Computed values

Calculations on NaLa₂CoO₆ [P2₁/c] with r2SCAN+U yield a number of 5d electrons per lanthanum atom in filled states of 1.1, a centroid of the occupied La 5d PDOS (E_VBM = 0) of -2.24 eV, a number of 4f electrons per lanthanum atom in filled states of 0.2, a centroid of the occupied La 4f PDOS (E_VBM = 0) of -1.38 eV, a number of 3d electrons per cobalt atom in filled states of 6.7 and a centroid of the occupied Co 3d PDOS (E_VBM = 0) of -4.61 eV.

Calculations on Tl₂Cr₂O₇ [P1̄] with r²SCAN yield a number of 2p electrons per oxygen atom in filled states of 4.6 and a centroid of the occupied O 2p PDOS (E_VBM = 0) of -2.57 eV.

Calculations on Ho₂OSeF₂ [P6₃/m] with r²SCAN yield a number of 2p electrons per fluorine atom in filled states of 5.6 and a centroid of the occupied F 2p PDOS (E_VBM = 0) of -5.82 eV.

Calculations on LiBiI4 [P2/m] with r2SCAN+rVV10 yield a number of 6s electrons per bismuth atom in filled states of 2.0, a centroid of the occupied Bi 6s PDOS (E_VBM = 0) of -10.24 eV, a number of 6p electrons per bismuth atom in filled states of 2.3, a number of 5p electrons per iodine atom in filled states of 5.3 and a centroid of the occupied I 5p PDOS (E_VBM = 0) of -1.47 eV.

Calculations on Sc4Zr5 [I4/mmm] with r²SCAN yield a number of 3d electrons per scandium atom in filled states of 1.8, a Sc 3d-band center vs. EF (occupied states) of -1.06 eV, a number of 4d electrons per zirconium atom in filled states of 3.2 and a Zr 4d-band center vs. EF (occupied states) of -1.18 eV.

With r2SCAN+rVV10, we obtain for SrBi₂Te₄ [R3̄m] a number of 6s electrons per bismuth atom in filled states of 2.0, a centroid of the occupied Bi 6s PDOS (E_VBM = 0) of -10.78 eV, a number of 6p electrons per bismuth atom in filled states of 2.5, a number of 5s electrons per tellurium atom in filled states of 1.9, a centroid of the occupied Te 5s PDOS (E_VBM = 0) of -10.55 eV and a number of 5p electrons per tellurium atom in filled states of 4.6.

With r2SCAN+rVV10, we obtain for AgIn₃Bi [P2₁/m] a number of 6s electrons per bismuth atom in filled states of 1.9, a Bi 6s-band center vs. EF (occupied states) of -10.71 eV, a number of 6p electrons per bismuth atom in filled states of 3.1 and a Bi 6p-band center vs. EF (occupied states) of -2.89 eV.

With r²SCAN, we obtain for Y₁₂Ni₅Ga [Immm] a number of 4p electrons per gallium atom in filled states of 2.7 and a Ga 4p-band center vs. EF (occupied states) of -1.47 eV.

With r²SCAN, we obtain for LaIn₆Bi [Cmmm] a number of 5p electrons per indium atom in filled states of 1.7, an In 5p-band center vs. EF (occupied states) of -3.02 eV, a number of 6s electrons per bismuth atom in filled states of 1.7, a Bi 6s-band center vs. EF (occupied states) of -10.83 eV, a number of 6p electrons per bismuth atom in filled states of 3.1 and a Bi 6p-band center vs. EF (occupied states) of -2.96 eV.

With r2SCAN+rVV10, we obtain for Rb₄H₂IBr [P2/m] a number of 4p electrons per rubidium atom in filled states of 6.0, a centroid of the occupied Rb 4p PDOS (E_VBM = 0) of -10.40 eV, a number of 1s electrons per hydrogen atom in filled states of 1.6, a centroid of the occupied H 1s PDOS (E_VBM = 0) of -0.22 eV, a number of 5p electrons per iodine atom in filled states of 5.7 and a centroid of the occupied I 5p PDOS (E_VBM = 0) of -1.50 eV.

Calculations on YCr(PO₄)₂ [P3̄m1] with r2SCAN+U yield a number of 2p electrons per oxygen atom in filled states of 5.0 and a centroid of the occupied O 2p PDOS (E_VBM = 0) of -3.28 eV.

Calculations on Sc6Ru5Au [Immm] with r²SCAN yield a number of 3d electrons per scandium atom in filled states of 1.8, a Sc 3d-band center vs. EF (occupied states) of -1.86 eV, a number of 4d electrons per ruthenium atom in filled states of 7.6, a Ru 4d-band center vs. EF (occupied states) of -1.72 eV, a number of 5d electrons per gold atom in filled states of 9.5 and an Au 5d-band center vs. EF (occupied states) of -5.40 eV.